Simulation summary

According to r2SCAN+rVV10, YMoB4 [No. 55] has a formation energy of -0.7 eV per atom.